DFT results

Q: What does PBEsol, harmonic give for LiMgPtSn intermetallic (F4̄3m, no. 216) (element: Pt)?
A: The lowest Γ-point optical phonon frequency (PBEsol, negative if imaginary) is 119 cm-1, the PBEsol wavenumber of the highest mode at q = 0 with no LO-TO correction is 346 cm-1, the lowest phonon frequency at cell-doubling q-points (PBEsol, negative if imaginary) is 53 cm-1, the PBEsol minimum phonon frequency ω_min (negative if imaginary, otherwise set to 0) is 0 cm-1, the upper edge of the PBEsol phonon spectrum is 368 cm-1 and the mean vibrational frequency calculated with the PBEsol functional is 191 cm-1.

Task: estimate the PBEsol, harmonic result for Li₄CaEuPb₂ intermetallic (P4/mmm, no. 123).
Answer: lowest Γ-point optical phonon frequency (PBEsol, negative if imaginary) 57 cm-1, PBEsol wavenumber of the highest mode at q = 0 with no LO-TO correction 321 cm-1, lowest phonon frequency at cell-doubling q-points (PBEsol, negative if imaginary) 41 cm-1, PBEsol minimum phonon frequency ω_min (negative if imaginary, otherwise set to 0) 0 cm-1, upper edge of the PBEsol phonon spectrum 336 cm-1 and mean vibrational frequency calculated with the PBEsol functional 191 cm-1